DFT results

With r2SCAN, we obtain for Tb$_{3}$YN$_{4}$ in Cmmm a unit cell volume of 238.1 Å³, a number of formula units Z of 2 and a volume per atom of 14.88 Å³. Calculations on HgCl2 in Pnma with vdW-DF3-opt2 yield a unit cell volume (Z = 4) of 322.1 Å³. With HSE06, we obtain for Nb$_{3}$Mo$_{3}$N$_{4}$ in P4mm a unit cell volume (10 atoms) of 114.0 Å³. Calculations on Li$_{2}$VO$_{3}$ in C2/c with r2SCAN+U yield a unit cell volume of 240.2 Å³, a number of atoms in the cell of 24 and a volume per atom of 10.01 Å³. With r2SCAN, we obtain for KTaN$_{2}$ in P4/nmm a unit cell volume (Z = 2) of 135.6 Å³. Calculations on MnZn$_{5}$ in Cm with r2SCAN yield a unit cell volume (12 atoms) of 169.2 Å³. With r2SCAN+U, we obtain for MnSi$_{2}$B$_{2}$O$_{8}$ in P-1 a unit cell volume of 258.2 Å³, a number of atoms in the cell of 26 and a volume per atom of 9.930 Å³. Calculations on marcasite-type ruthenium dinitride with HSE06 yield a unit cell volume (6 atoms) of 52.85 Å³. Calculations on CaBiO$_{3}$ in R-3 with SevenNet-l3i5+D3(BJ) (machine-learned potential) yield a unit cell volume (hexagonal axes, Z = 6) of 454.1 Å³. Calculations on Cu3Sn in P63/mmc with HSE06 yield a unit cell volume (Z = 2) of 115.5 Å³. Calculations on GaAlN$_{2}$ in Pmn2$_{1}$ with PET-OMat-S (machine-learned potential) yield a unit cell volume of 89.44 Å³ and a number of formula units Z of 2. With PBE+D3(BJ), we obtain for zincblende cadmium(II) selenide in F-43m a unit cell volume of 226.1 Å³, a number of formula units Z of 4 and a volume per atom of 28.27 Å³. Calculations on WTeSe in Cm with r2SCAN+rVV10 yield a unit cell volume of 281.4 Å³ and a number of formula units Z of 4. With SCAN+rVV10, we obtain for calcite (calcium carbonate) a unit cell volume (hexagonal axes, Z = 6) of 364.5 Å³. Calculations on EuUO$_{4}$ in Cmmm with r2SCAN yield a unit cell volume of 187.0 Å³ and a number of formula units Z of 2. With HSE06, we obtain for CsBrF$_{6}$ (cesium hexafluorobromate(V)) in R-3m a unit cell volume (hexagonal axes, 24 atoms) of 487.7 Å³. With LAK, we obtain for hexagonal vanadium diboride a unit cell volume (3 atoms) of 23.73 Å³. Calculations on YAl$_{2}$In$_{3}$Te$_{6}$ in C2/m with PET-OMAD-S (machine-learned potential) yield a unit cell volume (Z = 2) of 691.4 Å³. With rVV10, we obtain for GeH$_{2}$Br$_{2}$ (dibromogermane) in C2/m a unit cell volume of 232.6 Å³, a number of atoms in the cell of 10 and a volume per atom of 23.26 Å³. Calculations on ScRh$_{3}$Ge$_{2}$ in P6/mmm with r2SCAN yield a unit cell volume of 97.38 Å³ and a number of atoms in the cell of 6. Calculations on Hf$_{2}$PdSi$_{2}$ in Immm with r2SCAN yield a unit cell volume (Z = 2) of 164.8 Å³. Calculations on SnCdS$_{2}$ in P-3m1 with r2SCAN yield a unit cell volume (4 atoms) of 91.37 Å³ and a volume per atom of 22.84 Å³. With PBEsol, we obtain for Ba$_{2}$CdBi$_{2}$ in Cmc2$_{1}$ a unit cell volume (20 atoms) of 767.9 Å³. With r2SCAN, we obtain for ScCd$_{2}$Zn in Fm-3m a unit cell volume (Z = 4) of 305.4 Å³ and a volume per atom of 19.09 Å³.